Computed values

| compound | symmetry | system | method | remark | magnetic moment [μB per atom] |
|---|---|---|---|---|---|
| KOs2O6 | P4/mmm | - | r²SCAN | the magnetic order is undecided | 0.0 |
| Ga₂Fe₂SiN₅ | C2, no. 5 | - | r²SCAN | - | 0.0 |
| BiHg | R3̄m, no. 166 | - | r2SCAN+rVV10 | - | 0.0 |
| Sr₃Si₃H₂ | Cmcm, no. 63 | - | GGA-PBEsol | - | 0.0 |
| MgAc₂O₄ | Cmce, no. 64 | - | GGA-PBEsol | - | 0.0 |
| Ta₅Si₃N | P6₃/mcm, no. 193 | - | r²SCAN | - | 0.0 |
| La₂BaSe₄ | I4̄2d, no. 122 | - | r2SCAN+rVV10 | - | 0.0 |
| FeMnNiO₄ | Imma, no. 74 | - | r2SCAN+rVV10 | - | 0.1 |
| Rh₄Mn₂Se₃S₅ | Pm, no. 6 | - | r²SCAN | - | 0.0 |
| Be₃Pd₂Y | P6/mmm, no. 191 | - | r²SCAN | - | 0.1 |
| TlPdCsP₂ | Cmcm, no. 63 | - | r2SCAN+rVV10 | - | 0.0 |
| cubic scandium dodecaboride | - | - | r²SCAN | - | 0.0 |
| GdTe2O5Cl | P4/nmm | - | r2SCAN+rVV10 | - | 0.0 |
| NaRbGeF₆ | F4̄3m, no. 216 | - | r2SCAN+rVV10 | - | 0.0 |
| Al₄RhCaSi₂ | P4/mmm, no. 123 | - | r²SCAN | - | 0.0 |
| ZnCu₂B₂S₅ | P1, no. 1 | - | HSEsol | - | 0.0 |
| TiSrLi₂O₄ | Ama2, no. 40 | - | r²SCAN | - | 0.0 |
| SnV₃ | Pm3̄n, no. 223 | using the V₃Ge cell parameters | GGA-PBEsol | - | 0.0 |
| Lu2UO5 | Cm | - | r²SCAN | - | 0.2 |
| tetragonal copper cadmium germanium selenide | - | - | r²SCAN | - | 0.0 |
| sodium trifluoroberyllate | R3, no. 146 | - | r2SCAN+rVV10 | - | 0.0 |
| β-trimagnesium diarsenide | P3̄m1, no. 164 | - | HSE | - | 0.0 |
| ferrous carbonate | C2/c, no. 15 | - | r2SCAN+U | - | 0.0 |
| ZnTl₂Se₂S₂ | C2, no. 5 | - | vdW-DF-cx | - | 0.0 |
| ordered Cd₀.₇₅Zn₀.₂₅Te | Pmn2₁, no. 31 | - | r2SCAN+rVV10 | - | 0.0 |
| CuHf2S4 | Fd-3m | - | r²SCAN | - | 0.0 |
| AlPt₂Y | Pnma, no. 62 | - | r²SCAN | - | 0.0 |
| Ca2Ge | Pnma | - | HSE | - | 0.0 |
| Sn₄NiLu | Cmcm, no. 63 | - | GGA-PBEsol | - | 0.0 |
| β-tin(II) selenide | Cmcm, no. 63 | - | vdW-DF-cx | - | 0.0 |
| K3Ca(PO4)2 | C2/m | - | r²SCAN | the magnetic order is undecided | 0.1 |
| HgCsF | Pnma, no. 62 | - | r²SCAN | - | 0.0 |